Calculated properties

r²SCAN + spin-orbit coupling gives free carriers (electrons) in hexagonal Mg$_{2}$Sn$_{3}$O$_{8}$ (magnesium tin oxide) (P6$_{3}$mc) a highest power factor normalised by the relaxation time at 300 K of 2.3 ×10¹⁰ W/(m K² s), a highest power factor normalised by the relaxation time at 600 K of 6.3 ×10¹⁰ W/(m K² s) and a highest power factor normalised by the relaxation time at 900 K of 11 ×10¹⁰ W/(m K² s).

HSE06 + spin-orbit coupling predicts that holes in PbBi6O4(PO4)4 (P-1) has a Seebeck coefficient α for a doping density of 1e+18/cm³ at 600 K of 736 μV K⁻¹, a Seebeck coefficient α for a doping density of 1e+19/cm³ at 600 K of 538 μV K⁻¹, a Seebeck coefficient α for a doping density of 1e+20/cm³ at 600 K of 341 μV K⁻¹ and a Seebeck coefficient α for a doping density of 1e+21/cm³ at 600 K of 152 μV K⁻¹.

r2SCAN meta-GGA gives BaCeNiS3 (Cmcm) a conduction-band effective mass along a of 9.2 m_0 and a conduction-band effective mass along c of 18 m_0.

HSE06 hybrid DFT gives rhombohedral KTlI$_{2}$ (potassium thallium iodide) (R3m) (under uniaxial strain of +1.5% in the [11-20] direction) a minimum optical phonon frequency ω$_{min}$ at the Γ point (imaginary modes negative) of 34.54 1/cm.

r²SCAN+rVV10 gives monoclinic BaPdZrTe$_{3}$ (barium palladium zirconium telluride) (P2$_{1}$/m) a plasma energy ħω_p of 0.84 eV, a root mean square (RMS) electron velocity on the Fermi surface of 2.54 ×10⁵ m/s, a ρλ of 193 ×10⁻¹⁶ Ω m², a lowest plasma frequency ω$_{p}$ of 0.53 eV, a largest intraband plasma frequency of 1.12 eV and a best-axis ρλ of 117 ×10⁻¹⁶ Ω m².

r2SCAN meta-GGA gives Co$_{3}$Hf on a-SiO$_{2}$ (remark: a learned potential made the glass) a WF_eff of 3.838 eV and a vacuum work function of the separated metal slab of 3.819 eV.

r2SCAN meta-GGA predicts that ZrTaSiBO8 (I-4m2) has a density ρ of 6.15 g/cm^3, an energy relative to competing phases of 89 meV atom⁻¹ and an E$_{coh}$ of 7.02 eV per atom.

DFT (PBEsol) gives orthorhombic Fr$_{3}$CsPt$_{2}$H$_{4}$ (francium cesium platinum hydride) (Amm2) an average volume per atom of 25.7 Å³ per atom.

r²SCAN+U predicts that Ca2FeO4 (I4/mmm) has a Fe atomic magnetic moment μ(Fe) of 3.41 μB.

r2SCAN meta-GGA gives triclinic KTaSiS$_{5}$ (P-1) a band-gap shift per unit pressure of -92.0 meV/GPa, a calculated band-gap deformation potential dE_g/d ln V of 1.56 eV, a calculated dE_g^dir/d ln V of 2.24 eV and a B of 17.0 GPa.

r2SCAN meta-GGA predicts that VMo4N6 (P6322) has a maximum local moment m$_{max}$ of 1.60 μB and a μ$_{0M}$ of 0.00 T.

PET-MAD-S 1.6 (machine-learned potential) predicts that NaAgF2 (P63/mmc) (remark: without LO-TO splitting) has a highest phonon wavenumber at q = 0 (without LO–TO splitting) of 382 1/cm.

r2SCAN meta-GGA gives orthorhombic Ta$_{3}$InC (tantalum indium carbide) (Cmcm) a minimum optical phonon frequency ω$_{min}$ at the Γ point (imaginary modes negative) of 67.28 1/cm.

r2SCAN meta-GGA gives rhombohedral LaMgAu4Ga2 (R-3m) a Ga 4s electron count per atom (filled states) of 1.4, a mean energy of the filled gallium 4s states measured from the Fermi level of -6.42 eV, a Ga 4p electron count per atom (filled states) of 2.5 and a mean energy of the filled gallium 4p states measured from the Fermi level of -3.42 eV.

r²SCAN+rVV10 gives monoclinic AgPb$_{2}$IBr$_{4}$ (C2/m) a hole effective mass along a direction 12° from [101] of 0.77 m_0, a hole effective mass along the b axis of 1.4 m_0 and a hole effective mass along a direction 10° from [10−1] of 1.9 m_0.

PET-OMat-S (machine-learned potential) gives cubic NaLiSe (sodium lithium selenide) (F-43m) a minimum optical phonon frequency ω$_{min}$ at the Γ point (imaginary modes negative) of 183.8 1/cm.